Simulation summary

With MS2, we obtain for Nd<sub>3</sub>Te<sub>4</sub> [I-43d] a unit cell volume (28 atoms) of 835.2 Å³.
Calculations on InCdAsS [R3m] with r2SCAN+rVV10 yield a unit cell volume (hexagonal axes) of 319.9 Å³ and a number of formula units Z of 3.
With PET-MAD-S 1.6+D3(BJ) (machine-learned potential), we obtain for InTe [C2/m] (remark: doubtful: it relaxed to a cell whose proportions differ from the given one's by over 8%) a volume of the conventional unit cell of 259.2 Å³ and a number of atoms in the cell of 8.
With Stillinger-Weber (force field), we obtain for Zn<sub>2</sub>HgSeTe<sub>2</sub> [P3m1] a cell volume V of 167.4 Å³, a number of formula units Z of 1 and a volume per atom of 27.90 Å³.
Calculations on rock-salt HfN [Fm-3m] with DFT-r2SCAN yield a conventional cell volume (Z = 4) of 91.82 Å³.
Calculations on CuRuTa<sub>2</sub> [Cmmm] with DFT (LDA) yield a cell volume V of 118.2 Å³ and a number of formula units Z of 2.
With SevenNet-l3i5 (machine-learned potential), we obtain for Pt<sub>8</sub>VNb<sub>3</sub> [Immm] a cell volume V (Z = 2) of 392.1 Å³.
Calculations on SnTeO5 [Pnma] with MACE-MPA-0 (machine-learned potential) yield a unit cell volume (Z = 4) of 533.2 Å³.
Calculations on RuLaMg [P-62m] with DFT-PBEsol yield a cell volume of 191.4 Å³ and a number of atoms in the cell of 9.
Calculations on CrWP<sub>2</sub>I<sub>2</sub> [P-6m2] with rev-vdW-DF2 yield a unit-cell volume of 119.9 Å³, a number of atoms in the cell of 6 and a volume per atom of 19.99 Å³.
Calculations on SnNi<sub>3</sub>Y<sub>4</sub> [Pmm2] with DFT-r2SCAN yield a unit cell volume (Z = 1) of 176.6 Å³.
Calculations on ZnAu<sub>2</sub>CdBa [F222] with MACE-MPA-0 (machine-learned potential) yield a unit cell volume (20 atoms) of 504.3 Å³.
With DFT (LDA), we obtain for Mg2SnPI3 [P4/mmm] a unit cell volume (Z = 1) of 198.2 Å³ and a volume per atom of 28.32 Å³.
Calculations on Pt<sub>5</sub>Zr [Cmmm] with DFT-r2SCAN yield a unit cell volume of 192.0 Å³ and a number of atoms in the cell of 12.
With PBEsol+D3(BJ), we obtain for BaHgAsF [P4/nmm] a conventional cell volume (8 atoms) of 170.3 Å³.
Calculations on Al<sub>2</sub>InMg<sub>9</sub> [P4/mmm] with DFT-PBEsol yield a volume of the unit cell (Z = 1) of 253.6 Å³ and a volume per atom of 21.13 Å³.
With DFT-PBEsol, we obtain for BaMgO2 [P3121] a volume of the unit cell of 200.5 Å³ and a number of formula units Z of 3.
Calculations on FeGe4P4 [P1] with DFT-r2SCAN yield a unit cell volume of 156.0 Å³ and a number of atoms in the cell of 9.
Calculations on AgKCl<sub>3</sub> [R-3c] with DFT-r2SCAN yield a unit cell volume (hexagonal axes, 30 atoms) of 766.7 Å³.
With DFT-HSE06, we obtain for K2ThCu2S4 [C2/m] a cell volume (18 atoms) of 421.1 Å³ and a volume per atom of 23.40 Å³.
With DFT-HSE06, we obtain for Ba2CdWO6 [P-3m1] a cell volume (10 atoms) of 172.4 Å³ and a volume per atom of 17.24 Å³.
Calculations on ZrAgNS [Pmmn] with DFT-r2SCAN yield a conventional cell volume of 141.4 Å³, a number of atoms in the cell of 8 and a volume per atom of 17.67 Å³.
With r2SCAN+U+rVV10, we obtain for SnCr<sub>2</sub>O<sub>5</sub> [R-3m] a unit cell volume (hexagonal axes) of 270.0 Å³ and a number of atoms in the cell of 24.
With DFT-PBEsol, we obtain for Zr3Al3C5 [P63/mmc] a volume of the unit cell of 264.3 Å³, a number of atoms in the cell of 22 and a volume per atom of 12.01 Å³.
With DFT-HSE06, we obtain for HfMgO<sub>3</sub> [R3c] a volume of the unit cell (hexagonal axes, 30 atoms) of 341.1 Å³.
Calculations on K<sub>2</sub>SBrCl<sub>5</sub> [I4mm] with PBEsol+D3(BJ) yield a unit-cell volume (18 atoms) of 432.5 Å³.
With DFT-r2SCAN, we obtain for YInF6 [Fm-3m] a cell volume of 611.5 Å³ and a number of formula units Z of 4.
With MS-PBEl, we obtain for CN [F-43m] a unit-cell volume (Z = 4) of 49.89 Å³.
With optB86b-vdW, we obtain for Ag<sub>2</sub>PtPd<sub>5</sub> [P2/m] a unit cell volume of 123.2 Å³ and a number of atoms in the cell of 8.
Calculations on YbBrF [P4/nmm] with DFT-r2SCAN yield a cell volume of 123.3 Å³ and a number of formula units Z of 2.
With DFT-HSE06, we obtain for Pt<sub>2</sub>RbS<sub>3</sub> [R-3m] a unit cell volume (hexagonal axes) of 887.3 Å³ and a number of formula units Z of 6.
Calculations on In<sub>2</sub>FeO<sub>4</sub> [Fd-3m] with DFT-PBEsol yield a unit cell volume (56 atoms) of 718.6 Å³ and a volume per atom of 12.83 Å³.